First-principles data

crystal & space group & theory & result \\
\hline
C7H6N4S3 & P21 & r2SCAN+rVV10 & unit cell volume (Z = 2) 446.8 Å³; volume per atom 11.17 Å³ \\
BeMnO$_{3}$ & R$\bar{3}$c & DFT-PBE & volume of the unit cell (hexagonal axes) 252.3 Å³; number of formula units Z 6 \\
MoRu$_{3}$ & P6$_{3}$/mmc & MS0 & volume of the conventional unit cell 110.9 Å³; number of atoms in the cell 8 \\
Li2MgZn & F-43m & DFT-PBE & volume of the unit cell 279.4 Å³; number of atoms in the cell 16 \\